Simulation summary

Task: estimate the r²SCAN result for intermetallic MgZrPtCu (space group F-43m, no. 216).
Answer: volume-normalized absorption cross section of a small nanosphere in water (400–700 nm) 18 μm²/μm³ and volume-normalized absorption cross section of a small nanosphere in water (700–1350 nm) 8.0 μm²/μm³

Task: estimate the r2SCAN+rVV10 result for Ac<sub>2</sub>GeTe (space group R-3m, no. 166).
Answer: volume-normalized absorption cross section of a small nanosphere in water (400–700 nm) 10 μm²/μm³ and volume-normalized absorption cross section of a small nanosphere in water (700–1350 nm) 5.6 μm²/μm³

Task: estimate the r²SCAN result for intermetallic La<sub>6</sub>Cu<sub>5</sub>Ga (space group Cmmm, no. 65).
Answer: volume-normalized absorption cross section of a small nanosphere in water (400–700 nm) 21 μm²/μm³ and volume-normalized absorption cross section of a small nanosphere in water (700–1350 nm) 6.3 μm²/μm³

Q: What does r²SCAN give for Mg5AgAu2In2 (space group P4/mbm)?
A: The volume-normalized absorption cross section of a small nanosphere in water (400–700 nm) is 8.4 μm²/μm³ and the volume-normalized absorption cross section of a small nanosphere in water (700–1350 nm) is 1.4 μm²/μm³.

Task: estimate the r²SCAN result for the zirconium palladium telluride ZrPd<sub>9</sub>Te<sub>2</sub> (space group P4/mmm, no. 123).
Answer: volume-normalized absorption cross section of a small nanosphere in water (400–700 nm) 14 μm²/μm³ and volume-normalized absorption cross section of a small nanosphere in water (700–1350 nm) 6.0 μm²/μm³

Q: What does r²SCAN give for Y2Ni3IrGa4 (space group P-4m2)?
A: The volume-normalized absorption cross section of a small nanosphere in water (400–700 nm) is 21 μm²/μm³ and the volume-normalized absorption cross section of a small nanosphere in water (700–1350 nm) is 5.7 μm²/μm³.

Task: estimate the r²SCAN result for Rh3SnBi2 (space group Cmcm).
Answer: volume-normalized absorption cross section of a small nanosphere in water (400–700 nm) 19 μm²/μm³ and volume-normalized absorption cross section of a small nanosphere in water (700–1350 nm) 5.5 μm²/μm³

Q: What does r²SCAN give for intermetallic Pd<sub>3</sub>InBi<sub>2</sub> (space group Cmcm, no. 63)?
A: The volume-normalized absorption cross section of a small nanosphere in water (400–700 nm) is 19 μm²/μm³ and the volume-normalized absorption cross section of a small nanosphere in water (700–1350 nm) is 3.5 μm²/μm³.

Task: estimate the r²SCAN result for the scandium cobalt iridium boride ScCoIrB<sub>2</sub> (space group I-4m2, no. 119).
Answer: volume-normalized absorption cross section of a small nanosphere in water (400–700 nm) 14 μm²/μm³ and volume-normalized absorption cross section of a small nanosphere in water (700–1350 nm) 6.8 μm²/μm³

Task: estimate the r²SCAN result for IrZnIn4 (space group I4/mcm).
Answer: volume-normalized absorption cross section of a small nanosphere in water (400–700 nm) 12 μm²/μm³ and volume-normalized absorption cross section of a small nanosphere in water (700–1350 nm) 6.4 μm²/μm³

Task: estimate the r²SCAN result for intermetallic Ca<sub>4</sub>Ni<sub>3</sub>Zn (space group Pmm2, no. 25).
Answer: volume-normalized absorption cross section of a small nanosphere in water (400–700 nm) 22 μm²/μm³ and volume-normalized absorption cross section of a small nanosphere in water (700–1350 nm) 7.4 μm²/μm³

Q: What does r²SCAN give for intermetallic Sr<sub>2</sub>NiCuGa<sub>2</sub> (space group Ibam, no. 72)?
A: The volume-normalized absorption cross section of a small nanosphere in water (400–700 nm) is 29 μm²/μm³ and the volume-normalized absorption cross section of a small nanosphere in water (700–1350 nm) is 7.0 μm²/μm³.

Task: estimate the r2SCAN+rVV10 result for Ba2AgGaN (space group P21/m).
Answer: volume-normalized absorption cross section of a small nanosphere in water (400–700 nm) 22 μm²/μm³ and volume-normalized absorption cross section of a small nanosphere in water (700–1350 nm) 13 μm²/μm³

Q: What does r²SCAN give for the lithium gold gallium germanide Li<sub>2</sub>Au<sub>2</sub>GaGe (space group P-6m2, no. 187)?
A: The volume-normalized absorption cross section of a small nanosphere in water (400–700 nm) is 16 μm²/μm³ and the volume-normalized absorption cross section of a small nanosphere in water (700–1350 nm) is 3.9 μm²/μm³.

Q: What does r²SCAN give for YbFe4P12 (space group Im-3)?
A: The volume-normalized absorption cross section of a small nanosphere in water (400–700 nm) is 4.4 μm²/μm³ and the volume-normalized absorption cross section of a small nanosphere in water (700–1350 nm) is 1.8 μm²/μm³.

Q: What does r²SCAN give for intermetallic LaRh<sub>2</sub>Bi (space group R-3m, no. 166)?
A: The volume-normalized absorption cross section of a small nanosphere in water (400–700 nm) is 16 μm²/μm³ and the volume-normalized absorption cross section of a small nanosphere in water (700–1350 nm) is 7.2 μm²/μm³.

Task: estimate the r²SCAN result for ScZrSn (space group P4/nmm).
Answer: volume-normalized absorption cross section of a small nanosphere in water (400–700 nm) 17 μm²/μm³ and volume-normalized absorption cross section of a small nanosphere in water (700–1350 nm) 5.1 μm²/μm³

Q: What does r²SCAN give for W2Al5 (space group P4/mbm)?
A: The volume-normalized absorption cross section of a small nanosphere in water (400–700 nm) is 15 μm²/μm³ and the volume-normalized absorption cross section of a small nanosphere in water (700–1350 nm) is 4.9 μm²/μm³.

Task: estimate the r²SCAN result for Y6C2PTe3 (space group C2/m).
Answer: volume-normalized absorption cross section of a small nanosphere in water (400–700 nm) 10 μm²/μm³ and volume-normalized absorption cross section of a small nanosphere in water (700–1350 nm) 1.9 μm²/μm³

Q: What does r²SCAN give for SrNi2Ga5 (space group Immm)?
A: The volume-normalized absorption cross section of a small nanosphere in water (400–700 nm) is 18 μm²/μm³ and the volume-normalized absorption cross section of a small nanosphere in water (700–1350 nm) is 4.1 μm²/μm³.

Task: estimate the r²SCAN result for YRh3Cu2 (space group P6/mmm).
Answer: volume-normalized absorption cross section of a small nanosphere in water (400–700 nm) 15 μm²/μm³ and volume-normalized absorption cross section of a small nanosphere in water (700–1350 nm) 3.2 μm²/μm³

Q: What does r²SCAN give for the hafnium tantalum carbide HfTaC (space group P3m1, no. 156)?
A: The volume-normalized absorption cross section of a small nanosphere in water (400–700 nm) is 12 μm²/μm³ and the volume-normalized absorption cross section of a small nanosphere in water (700–1350 nm) is 6.2 μm²/μm³.

Task: estimate the r²SCAN result for intermetallic NbVNi<sub>6</sub> (space group Pmm2, no. 25).
Answer: volume-normalized absorption cross section of a small nanosphere in water (400–700 nm) 7.7 μm²/μm³ and volume-normalized absorption cross section of a small nanosphere in water (700–1350 nm) 2.8 μm²/μm³

Q: What does r²SCAN give for intermetallic Ba<sub>3</sub>Cu<sub>2</sub> (space group P4/mbm, no. 127)?
A: The volume-normalized absorption cross section of a small nanosphere in water (400–700 nm) is 33 μm²/μm³ and the volume-normalized absorption cross section of a small nanosphere in water (700–1350 nm) is 7.2 μm²/μm³.

Task: estimate the r²SCAN result for intermetallic CaMgAu<sub>2</sub> (space group R-3m, no. 166).
Answer: volume-normalized absorption cross section of a small nanosphere in water (400–700 nm) 32 μm²/μm³ and volume-normalized absorption cross section of a small nanosphere in water (700–1350 nm) 5.4 μm²/μm³

Q: What does r²SCAN give for intermetallic MgRhAg<sub>2</sub> (space group P4/mmm, no. 123)?
A: The volume-normalized absorption cross section of a small nanosphere in water (400–700 nm) is 17 μm²/μm³ and the volume-normalized absorption cross section of a small nanosphere in water (700–1350 nm) is 6.3 μm²/μm³.

Q: What does r²SCAN give for LaIrIn (space group Pnma)?
A: The volume-normalized absorption cross section of a small nanosphere in water (400–700 nm) is 14 μm²/μm³ and the volume-normalized absorption cross section of a small nanosphere in water (700–1350 nm) is 5.3 μm²/μm³.

Task: estimate the r²SCAN result for Zr (space group R-3m).
Answer: volume-normalized absorption cross section of a small nanosphere in water (400–700 nm) 13 μm²/μm³ and volume-normalized absorption cross section of a small nanosphere in water (700–1350 nm) 4.2 μm²/μm³

Q: What does r²SCAN give for intermetallic ZrNi<sub>2</sub>Ga<sub>3</sub> (space group P6/mmm, no. 191)?
A: The volume-normalized absorption cross section of a small nanosphere in water (400–700 nm) is 13 μm²/μm³ and the volume-normalized absorption cross section of a small nanosphere in water (700–1350 nm) is 6.4 μm²/μm³.

Q: What does r²SCAN give for Ca4AgAl3 (space group Pmm2)?
A: The volume-normalized absorption cross section of a small nanosphere in water (400–700 nm) is 37 μm²/μm³ and the volume-normalized absorption cross section of a small nanosphere in water (700–1350 nm) is 5.7 μm²/μm³.

Q: What does r²SCAN give for the hafnium copper silicide HfCuSi (space group Pnma, no. 62)?
A: The volume-normalized absorption cross section of a small nanosphere in water (400–700 nm) is 13 μm²/μm³ and the volume-normalized absorption cross section of a small nanosphere in water (700–1350 nm) is 5.8 μm²/μm³.

Task: estimate the r²SCAN result for Nb<sub>4</sub>C<sub>2</sub>AsP (space group P-6m2, no. 187).
Answer: volume-normalized absorption cross section of a small nanosphere in water (400–700 nm) 13 μm²/μm³ and volume-normalized absorption cross section of a small nanosphere in water (700–1350 nm) 5.2 μm²/μm³